First-principles data

r²SCAN gives tetragonal TaCo8 intermetallic in #139 a magnetization M of 1.3 μB/atom.